Calculated properties

trigonal Ti2O(0001)/trigonal HfS2(0001)
functional: r²SCAN+rVV10
shortest distance across: 2.31 Å
interface dipole: -0.55 eV

amorphous Ga11Te89 (at.%)
functional: r²SCAN+rVV10
remark: a learned potential made the glass
density: 5.612 g/cm³
Young's modulus: 19.963 GPa
mean coordination: 2.505
mean bond length: 2.779 Å
formation energy: 0.011 eV/atom